Computed values

## rutile O₂Sn, at 5 gigapascals
HSE06@PBE results
calculated energy band gap: 3.0 eV
measured: O2Sn (P42/mnm) at ambient pressure: band gap = 3.47 eV (298 K)